Rb2Ni2UTe4 [P-1] by r2SCAN+rVV10 shifted to the HSE06 gap => calculated absorption edge offset above Eg 0.16 eV, energy at which direct absorption first reaches 10 per micrometre 1.60 eV, coefficient of direct absorption for 589 nm light 25 per μm, theoretical maximum power conversion efficiency of a 0.5 μm thick solar cell from direct absorption 27.9 %
Rb3K2AtO6 [C2/m] by r2SCAN shifted to the HSE06 gap => calculated absorption edge offset above Eg 0.50 eV, energy at which direct absorption first reaches 10 per micrometre 3.58 eV, coefficient of direct absorption for 589 nm light 0.00 per μm, theoretical maximum power conversion efficiency of a 0.5 μm thick solar cell from direct absorption 3.7 %
Li2BaTiSe4 [I-42m] by r2SCAN+rVV10 shifted to the HSE06 gap => calculated absorption edge offset above Eg 0.06 eV, energy at which direct absorption first reaches 10 per micrometre 3.07 eV, coefficient of direct absorption for 589 nm light 0.00 per μm, theoretical maximum power conversion efficiency of a 0.5 μm thick solar cell from direct absorption 10.5 %
HgZnTe2 [Pmn21] by r2SCAN+rVV10 shifted to the HSE06 gap => calculated absorption edge offset above Eg 0.19 eV, energy at which direct absorption first reaches 10 per micrometre 2.35 eV, coefficient of direct absorption for 589 nm light 7.8 per μm, theoretical maximum power conversion efficiency of a 0.5 μm thick solar cell from direct absorption 26.4 %
AgGaSnTe4 [I-4] by r2SCAN+rVV10 shifted to the HSE06 gap => calculated absorption edge offset above Eg 0.30 eV, energy at which direct absorption first reaches 10 per micrometre 1.96 eV, coefficient of direct absorption for 589 nm light 30 per μm, theoretical maximum power conversion efficiency of a 0.5 μm thick solar cell from direct absorption 23.5 %
Rb2TeI2Br4 [I4/mmm] by r2SCAN+rVV10 shifted to the HSE06 gap => calculated absorption edge offset above Eg 0.53 eV, energy at which direct absorption first reaches 10 per micrometre 2.56 eV, coefficient of direct absorption for 589 nm light 0.00 per μm, theoretical maximum power conversion efficiency of a 0.5 μm thick solar cell from direct absorption 10.0 %
CaCuO2 [P4/mmm] by r2SCAN shifted to the HSE06 gap => calculated absorption edge offset above Eg 0.84 eV, energy at which direct absorption first reaches 10 per micrometre 3.24 eV, coefficient of direct absorption for 589 nm light 0.00 per μm, theoretical maximum power conversion efficiency of a 0.5 μm thick solar cell from direct absorption 1.9 %
Na4Ba2SrAs4 [Immm] by r2SCAN+rVV10 shifted to the HSE06 gap => calculated absorption edge offset above Eg 0.24 eV, energy at which direct absorption first reaches 10 per micrometre 2.48 eV, coefficient of direct absorption for 589 nm light 6.9 per μm, theoretical maximum power conversion efficiency of a 0.5 μm thick solar cell from direct absorption 18.0 %
KVBr2F4 [C2/m] by r2SCAN+rVV10 shifted to the HSE06 gap => calculated absorption edge offset above Eg 0.00 eV, energy at which direct absorption first reaches 10 per micrometre 1.75 eV, coefficient of direct absorption for 589 nm light 29 per μm, theoretical maximum power conversion efficiency of a 0.5 μm thick solar cell from direct absorption 28.6 %
C26H26N2S4 [P1] by r2SCAN+rVV10 shifted to the HSE06 gap => calculated absorption edge offset above Eg 0.02 eV, energy at which direct absorption first reaches 10 per micrometre 3.33 eV, coefficient of direct absorption for 589 nm light 0.00 per μm, theoretical maximum power conversion efficiency of a 0.5 μm thick solar cell from direct absorption 12.4 %
Mn2O3F [Amm2] by r2SCAN+U shifted to the HSE06 gap => calculated absorption edge offset above Eg 0.63 eV, energy at which direct absorption first reaches 10 per micrometre 2.39 eV, coefficient of direct absorption for 589 nm light 0.00 per μm, theoretical maximum power conversion efficiency of a 0.5 μm thick solar cell from direct absorption 10.7 %
PbPdCl4 [I-4m2] by r2SCAN shifted to the HSE06 gap with spin–orbit coupling => calculated absorption edge offset above Eg 0.55 eV, energy at which direct absorption first reaches 10 per micrometre 4.06 eV, coefficient of direct absorption for 589 nm light 0.00 per μm, theoretical maximum power conversion efficiency of a 0.5 μm thick solar cell from direct absorption 4.3 %
trigonal chromium(III) sulfide by r2SCAN shifted to the HSE06 gap => calculated absorption edge offset above Eg 0.00 eV, energy at which direct absorption first reaches 10 per micrometre 1.77 eV, coefficient of direct absorption for 589 nm light 22 per μm, theoretical maximum power conversion efficiency of a 0.5 μm thick solar cell from direct absorption 33.2 %
AgZnF6 [P-31c] by r2SCAN shifted to the HSE06 gap => calculated absorption edge offset above Eg 0.11 eV, energy at which direct absorption first reaches 10 per micrometre 1.76 eV, coefficient of direct absorption for 589 nm light 17 per μm, theoretical maximum power conversion efficiency of a 0.5 μm thick solar cell from direct absorption 27.1 %
FrAmI3 [Cmcm] by r2SCAN+rVV10 shifted to the HSE06 gap => calculated absorption edge offset above Eg 0.07 eV, energy at which direct absorption first reaches 10 per micrometre 3.23 eV, coefficient of direct absorption for 589 nm light 0.00 per μm, theoretical maximum power conversion efficiency of a 0.5 μm thick solar cell from direct absorption 18.5 %
PbFCl-type LaSeF [P4/nmm] by r2SCAN shifted to the HSE06 gap => calculated absorption edge offset above Eg 0.68 eV, energy at which direct absorption first reaches 10 per micrometre 3.59 eV, coefficient of direct absorption for 589 nm light 0.063 per μm, theoretical maximum power conversion efficiency of a 0.5 μm thick solar cell from direct absorption 9.9 %
GaCrSe3 [Cmc2_1] by r2SCAN+rVV10 shifted to the HSE06 gap => calculated absorption edge offset above Eg 0.29 eV, energy at which direct absorption first reaches 10 per micrometre 2.24 eV, coefficient of direct absorption for 589 nm light 5.3 per μm, theoretical maximum power conversion efficiency of a 0.5 μm thick solar cell from direct absorption 21.5 %
CuFeCm2O6 [P21/c] by r2SCAN+U shifted to the HSE06 gap => calculated absorption edge offset above Eg 0.24 eV, energy at which direct absorption first reaches 10 per micrometre 1.89 eV, coefficient of direct absorption for 589 nm light 38 per μm, theoretical maximum power conversion efficiency of a 0.5 μm thick solar cell from direct absorption 21.9 %
Sr6As3P [P21/c] by r2SCAN+rVV10 shifted to the HSE06 gap => calculated absorption edge offset above Eg 0.12 eV, energy at which direct absorption first reaches 10 per micrometre 2.27 eV, coefficient of direct absorption for 589 nm light 4.8 per μm, theoretical maximum power conversion efficiency of a 0.5 μm thick solar cell from direct absorption 28.5 %
Dy3NiGaSe7 [P6_3] by r2SCAN shifted to the HSE06 gap (remark: 4f levels left out) => calculated absorption edge offset above Eg 0.11 eV, energy at which direct absorption first reaches 10 per micrometre 2.42 eV, coefficient of direct absorption for 589 nm light 0.00 per μm, theoretical maximum power conversion efficiency of a 0.5 μm thick solar cell from direct absorption 15.3 %
TbYCr2O8 [F222] by r2SCAN+U shifted to the HSE06 gap (remark: 4f levels left out) => calculated absorption edge offset above Eg 0.32 eV, energy at which direct absorption first reaches 10 per micrometre 2.35 eV, coefficient of direct absorption for 589 nm light 0.00 per μm, theoretical maximum power conversion efficiency of a 0.5 μm thick solar cell from direct absorption 9.3 %
K5CuTeS2 [P4/mmm] by r2SCAN+rVV10 shifted to the HSE06 gap => calculated absorption edge offset above Eg 0.72 eV, energy at which direct absorption first reaches 10 per micrometre 4.01 eV, coefficient of direct absorption for 589 nm light 0.00 per μm, theoretical maximum power conversion efficiency of a 0.5 μm thick solar cell from direct absorption 3.2 %
Na2Ni2MnO6 [C2/m] by r2SCAN+U shifted to the HSE06 gap => calculated absorption edge offset above Eg 0.13 eV, energy at which direct absorption first reaches 10 per micrometre 3.60 eV, coefficient of direct absorption for 589 nm light 0.00 per μm, theoretical maximum power conversion efficiency of a 0.5 μm thick solar cell from direct absorption 11.2 %
Na4BaSb2 [R-3m] by r2SCAN+rVV10 shifted to the HSE06 gap => calculated absorption edge offset above Eg 0.07 eV, energy at which direct absorption first reaches 10 per micrometre 2.11 eV, coefficient of direct absorption for 589 nm light 9.3 per μm, theoretical maximum power conversion efficiency of a 0.5 μm thick solar cell from direct absorption 30.0 %
Ca2CeZrN4 [P2/m] by r2SCAN shifted to the HSE06 gap => calculated absorption edge offset above Eg 0.13 eV, energy at which direct absorption first reaches 10 per micrometre 2.32 eV, coefficient of direct absorption for 589 nm light 3.2 per μm, theoretical maximum power conversion efficiency of a 0.5 μm thick solar cell from direct absorption 23.1 %
Al2S3 (aluminum sulfide) [C2/m] by r2SCAN shifted to the HSE06 gap => calculated absorption edge offset above Eg 0.54 eV, energy at which direct absorption first reaches 10 per micrometre 4.38 eV, coefficient of direct absorption for 589 nm light 0.00 per μm, theoretical maximum power conversion efficiency of a 0.5 μm thick solar cell from direct absorption 3.9 %
MoOCl3 (molybdenum oxytrichloride) [P2_1/c] by r2SCAN+U+rVV10 shifted to the HSE06 gap => calculated absorption edge offset above Eg 0.10 eV, energy at which direct absorption first reaches 10 per micrometre 3.69 eV, coefficient of direct absorption for 589 nm light 0.00 per μm, theoretical maximum power conversion efficiency of a 0.5 μm thick solar cell from direct absorption 6.7 %
Sr3GeTe4 [Pmn21] by r2SCAN+rVV10 shifted to the HSE06 gap => calculated absorption edge offset above Eg 0.13 eV, energy at which direct absorption first reaches 10 per micrometre 2.79 eV, coefficient of direct absorption for 589 nm light 0.00 per μm, theoretical maximum power conversion efficiency of a 0.5 μm thick solar cell from direct absorption 14.6 %
TlNiFe2Cl8 [Cm] by r2SCAN+U+rVV10 shifted to the HSE06 gap => calculated absorption edge offset above Eg 0.18 eV, energy at which direct absorption first reaches 10 per micrometre 3.19 eV, coefficient of direct absorption for 589 nm light 0.00 per μm, theoretical maximum power conversion efficiency of a 0.5 μm thick solar cell from direct absorption 11.5 %
Na3Cr3SnS8 [R-3m] by r2SCAN shifted to the HSE06 gap => calculated absorption edge offset above Eg 0.09 eV, energy at which direct absorption first reaches 10 per micrometre 2.82 eV, coefficient of direct absorption for 589 nm light 0.43 per μm, theoretical maximum power conversion efficiency of a 0.5 μm thick solar cell from direct absorption 17.9 %
BaSr2Np3N8 [R3m] by r2SCAN shifted to the HSE06 gap => calculated absorption edge offset above Eg 0.22 eV, energy at which direct absorption first reaches 10 per micrometre 2.61 eV, coefficient of direct absorption for 589 nm light 0.84 per μm, theoretical maximum power conversion efficiency of a 0.5 μm thick solar cell from direct absorption 18.3 %
Fe3O4 (iron(II,III) oxide) [Cmcm] by r2SCAN+U shifted to the HSE06 gap => calculated absorption edge offset above Eg 0.18 eV, energy at which direct absorption first reaches 10 per micrometre 1.81 eV, coefficient of direct absorption for 589 nm light 11 per μm, theoretical maximum power conversion efficiency of a 0.5 μm thick solar cell from direct absorption 23.1 %